Calculated properties

When orthorhombic LaCuRuGe₂ [F222, #22] is calculated with SevenNet-0 (machine-learned potential), the unit cell volume is 376.4 Å³ and the number of formula units Z is 4. We ran PBEsol on BaSrLiReO6 [F-43m] and found that its unit cell volume (40 atoms) is 503.4 Å³ and its volume per atom is 12.58 Å³. We ran PBEsol on In4GaP3Sb2 [R3m] and found that its unit-cell volume (hexagonal axes) is 834.9 Å³ and its number of formula units Z is 3. We ran SevenNet-l3i5 (machine-learned potential) on ZrTiAg [P4/nmm] and found that its cell volume V is 115.9 Å³ and its number of atoms in the cell is 6. When trigonal Sn₂S₃Se [P3m1, #156] is calculated with PBE+D3(BJ), the cell volume V is 280.3 Å³ and the number of formula units Z is 2. When orthorhombic Ag₅CuGe₂ [Pmm2, #25] is calculated with MACE-MPA-0 (machine-learned potential), the volume of the conventional unit cell is 137.2 Å³ and the number of atoms in the cell is 8. We ran HISS on monoclinic ordered Pd₅Zn₀.₅Cd₀.₅ [C2/m, #12] and found that its conventional cell volume (24 atoms) is 363.4 Å³ and its volume per atom is 15.14 Å³. We ran LDA on monoclinic KTlPdClBr₃ [Pm, #6] and found that its unit cell volume is 205.9 Å³ and its number of atoms in the cell is 7. When cubic osmium diselenide (OsSe₂) [Pa3̄, #205] is calculated with PBE, the volume of the unit cell (12 atoms) is 217.0 Å³. We ran SevenNet-l3i5 (machine-learned potential) on YScO3 [Pnma] and found that its unit cell volume is 251.6 Å³, its number of atoms in the cell is 20 and its volume per atom is 12.58 Å³. We ran LDA+U on Gd2Rh6BC [Fm-3m] and found that its cell volume V is 562.8 Å³ and its number of formula units Z is 4. We ran LDA on CdI2-type vanadium ditelluride (remark: doubtful) and found that its unit cell volume (3 atoms) is 71.26 Å³.